TiVO4 in Pm | r2SCAN+U | modulus of rigidity: 62.3 GPa | modulus of elasticity: 167 GPa | Poisson's ratio (μ): 0.34 | density ρ: 3.99 g/cm³ | bulk modulus B: 167 GPa | universal elastic anisotropy (AU): 0.91
MgCd2Zn2Se5 in R3m | PBEsol (remark: without LO-TO splitting) | maximum zone-center phonon frequency (no LO-TO splitting): 309 cm⁻¹
Zr8SeS3 in Imm2 | PBEsol | density of states N(E) averaged over approximately EF ± 0.4 eV: 0.607 states/eV per atom | shear modulus (VRH average): 61.80 GPa | isotropic Young's modulus in the Voigt–Reuss–Hill (VRH) scheme: 159.2 GPa | highest Gamma-point phonon wavenumber of the calculated cell: 329.7 cm⁻¹ | Zr2S–Zr2Se mixing energy (P63/mmc endmembers as reference): 6.742 meV per atom | Poisson's ratio νH in the Hill approximation: 0.288
AgGaS2(101) on top of TiPtGe(100) | r2SCAN+rVV10 with HSE06 band edges | ΔEv (AgGaS2 relative to TiPtGe): -0.97 eV | ΔEc (AgGaS2 relative to TiPtGe): -0.21 eV